First-principles data

At the r2SCAN+rVV10 level, C8H8CoN4O2S2 (P21/c, monoclinic) shows a volume of 10.9 Å³/atom.

At the PBEsol level, CsRbLiInH6 (P3m1, trigonal) (+1.6% (0001) biaxial strain) shows a volume of 16.9 Å³/atom.